r2SCAN run on Pd3Au3Al2 (P-62m, No. 189) finished: plasma frequency = 6.18 eV, Fermi velocity v_F (rms) = 7.59 ×10⁵ m/s, product of resistivity and mean free path = 10.6 ×10⁻¹⁶ Ω m², ω_p,min = 5.96 eV, largest principal value of ω_p = 6.29 eV, ρλ product along the best axis = 9.43 ×10⁻¹⁶ Ω m²
r2SCAN+rVV10 with HSE06 band edges run on YF3(010)/ZnGeP2(110) heterojunction finished: valence band step from ZnGeP2 to YF3 = -5.00 eV, conduction band step from ZnGeP2 to YF3 = 3.45 eV